First-principles data

crystal	symmetry	method	remark	result
W3SiGe5	Fmm2, No. 42	SevenNet-l3i5 (machine-learned potential)	-	unit-cell volume 542.9 Å³; number of atoms in the cell 36
Al3Co	Imm2	WC	-	conventional cell volume (Z = 2) 109.3 Å³
CsRb2KH4	Cmmm	OFR2	-	cell volume 415.9 Å³; number of formula units Z 2; volume per atom 26.00 Å³
Al5Fe	I4/mcm, No. 140	r2SCAN	-	unit cell volume (24 atoms) 376.1 Å³
LiYPtSb	F-43m	r2SCAN	-	volume of the unit cell 312.5 Å³; number of formula units Z 4
Mn2C	Pnnm, No. 58	MACE-MPA-0 (machine-learned potential)	-	cell volume V 56.19 Å³; number of atoms in the cell 6
TiGaSc2MgN5	P3m1, No. 156	r2SCAN	-	cell volume (Z = 1) 112.3 Å³; volume per atom 11.23 Å³
delta-HfN	-	r2SCAN	-	volume of the unit cell (8 atoms) 91.84 Å³; volume per atom 11.48 Å³
InCuAu2	I4/mmm, No. 139	PBEsol	-	unit-cell volume 132.7 Å³; number of formula units Z 2
NiLaMg4	P-62m, No. 189	PBE	-	unit-cell volume 407.5 Å³; number of atoms in the cell 18; volume per atom 22.64 Å³
IrRu2	P-3m1, No. 164	rev-vdW-DF2	-	unit cell volume (3 atoms) 41.48 Å³
AlSnCoRu	P4mm, No. 99	MACE-MPA-0 (machine-learned potential)	-	unit-cell volume 57.36 Å³; number of formula units Z 1
CoCuGe2	Pnnm	PBEsol	-	cell volume 112.1 Å³; number of atoms in the cell 8
F	R-3m, No. 166	rVV10	doubtful: two programs disagree under rVV10	cell volume (hexagonal axes) 85.19 Å³; number of atoms in the cell 6
MoNbTiP3	R3, No. 146	PET-MAD-S 1.6 (machine-learned potential)	-	conventional cell volume (hexagonal axes, 18 atoms) 271.0 Å³
B1 ZnS	-	PBEsol	-	unit cell volume (8 atoms) 126.6 Å³
TaZr4HfN6	P3m1, No. 156	r2SCAN	-	volume of the conventional unit cell (12 atoms) 140.4 Å³
Sn2GeC	C2/m, No. 12	PBEsol	-	volume of the conventional unit cell (16 atoms) 346.4 Å³; volume per atom 21.65 Å³
L11 CoPt	R-3m	PBEsol	-	cell volume (hexagonal axes, 6 atoms) 78.30 Å³; volume per atom 13.05 Å³
InYO3	Pm, No. 6	PBEsol	-	cell volume V 256.6 Å³; number of atoms in the cell 20; volume per atom 12.83 Å³
CdI2-type SiS2	P-3m1, No. 164	r2SCAN+rVV10	-	conventional cell volume (Z = 1) 54.71 Å³
RuTlO4	P2_1/c, No. 14	r2SCAN	-	unit-cell volume 147.2 Å³; number of formula units Z 2
beta-Sn	I4_1/amd, No. 141	PBEsol	-	cell volume V (4 atoms) 107.3 Å³
Au3Sc2P4	P2_1/c, No. 14	r2SCAN+rVV10	-	unit cell volume (72 atoms) 1436 Å³
Ti2CrN	R3m	PBEsol	-	unit cell volume (hexagonal axes, Z = 3) 146.0 Å³
Zn4AuSc	P6/mmm, No. 191	r2SCAN	-	volume of the conventional unit cell 95.04 Å³; number of atoms in the cell 6
Al7Co	Fm-3m, No. 225	PBEsol	-	cell volume V 471.3 Å³; number of formula units Z 4
NbTa2Mo	Fm-3m	r2SCAN-L	-	unit cell volume 279.0 Å³; number of atoms in the cell 16
ScTaO4	Cmmm	PBE	-	unit cell volume 146.3 Å³; number of atoms in the cell 12; volume per atom 12.19 Å³
Ga2MgSSe3	P1, No. 1	PET-OMat-S+D3(BJ) (machine-learned potential)	-	unit cell volume (Z = 1) 168.7 Å³
Cs3BaPb2F9	P-3m1	r2SCAN	-	conventional cell volume (Z = 1) 356.7 Å³
Ni5Sn	Cmmm	MACE-MPA-0 (machine-learned potential)	-	unit-cell volume (12 atoms) 147.1 Å³